r2SCAN run on Hf3Mo2N6Zr (space group #187) finished: conventional cell volume = 133.4 Å³, number of atoms in the cell = 12, volume per atom = 11.12 Å³
r2SCAN run on Ga3YZn (space group #107) finished: cell volume V = 184.6 Å³, number of atoms in the cell = 10
MS0 run on silver gallium selenide (space group #115) finished: volume of the conventional unit cell = 99.34 Å³, number of atoms in the cell = 4
PET-MAD-S 1.6 (machine-learned potential) run on CuTa (space group #129) finished: unit cell volume = 59.53 Å³, number of atoms in the cell = 4, volume per atom = 14.88 Å³